DFT-r2SCAN run on intermetallic CeRhPb in P6̄2m, No. 189 finished: average Bader charge of Ce = 1.41 e, average Bader charge of Rh = -1.10 e, average Bader charge of Pb = -0.31 e
DFT-r2SCAN run on intermetallic Y₃MgAg₂ in P4/mmm, No. 123 finished: average Bader charge of Y = 1.41 e, average Bader charge of Mg = -0.71 e, average Bader charge of Ag = -1.76 e